{"compound": "corundum (Al2O3)", "system": "substitutional zirconium impurity at the aluminum site", "method": "DFT-HSE06", "ε(+1/0) − E_v [eV]": 6.14, "E_c − ε(+1/0) [eV]": 1.97, "ε(0/−1) − E_v [eV]": 7.37, "E_c − ε(0/−1) [eV]": 0.73}
{"compound": "Al2STe2", "space_group": "No. 44", "method": "optB88-vdW", "orientationally averaged effective hole mass (harmonic average) [m0]": 0.557}
{"compound": "K2NpTaO6", "space_group": "Fm-3m", "method": "r2SCAN+U", "abs(m_spin) on Np (SOC) [Bohr magnetons]": 1.70}
{"compound": "BaSrAuAs", "space_group": "F-43m", "method": "r2SCAN+rVV10 and r2SCAN", "remark": "signs depend on the cell's orientation", "piezo coefficient d14 [pC/N]": -5.2}
{"compound": "TaNb2SiC4", "space_group": "P3m1", "system": "P3m1 order with 20% unlike pairs", "method": "DFT-r2SCAN", "lattice parameter a [Å]": 3.295, "c-axis lattice parameter [Å]": 11.24, "ρ_calc [g cm⁻³]": 6.957, "mean nearest-neighbour (NN) spacing [Å]": 2.012}
{"compound": "Rb2PbZn2S4", "space_group": "C2/m", "method": "DFT-HSE06", "calculated energy gap [eV]": 2.29}
{"compound": "Sr2ZnBiP", "space_group": "No. 11", "system": "at a temperature of 300 K", "method": "r2SCAN+rVV10", "frequency at which the normalised accumulated lattice thermal conductivity for 100 nm crystallites reaches 50% [1/cm]": 42, "frequency at which the normalised accumulated lattice thermal conductivity for 100 nm crystallites reaches 90% [1/cm]": 110}
{"compound": "D03 Fe3Ga", "method": "DFT-r2SCAN", "wavenumber of the most intense Raman band [1/cm]": 181}
{"compound": "La2AlSn", "space_group": "No. 11", "method": "DFT-r2SCAN", "La 5d PDOS at E_F (states/eV/La atom)": 0.65, "La 4f PDOS at E_F (states/eV/La atom)": 0.047, "Al 3p PDOS at E_F (states/eV/Al atom)": 0.16, "Sn 5s PDOS at E_F (states/eV/Sn atom)": 0.007, "Sn 5p PDOS at E_F (states/eV/Sn atom)": 0.10}
{"compound": "Ti5WZn2", "space_group": "No. 139", "method": "DFT-r2SCAN", "average volume per atom [Å³/atom]": 16.1}
{"compound": "K3Cu3Nb2S8", "space_group": "C2/c", "method": "r2SCAN+rVV10 shifted to the HSE06 gap", "E_onset (direct absorption, α = 1/μm) [eV]": 3.07, "calculated absorption onset relative to the band gap [eV]": 0.22, "E_onset (direct absorption, α = 10/μm) [eV]": 3.18, "linear absorption coefficient (direct transitions, 589 nm) [per μm]": 0.00, "ideal solar cell efficiency η (thickness L = 0.5 μm, direct absorption) [%]": 3.6}
{"compound": "RbMnCl3", "space_group": "No. 221", "method": "DFT-HSE06", "calculated energy gap [eV]": 5.36}